Simulation summary

| Crystal | Symmetry | System | Theory | Calculated lowest direct band-gap energy E_dir [eV] |
|---|---|---|---|---|
| Ga4AlBAs6 | P3m1 | on the lattice of Ga4AlBP6 | GW (G0W0 from HSE06) | 1.227 |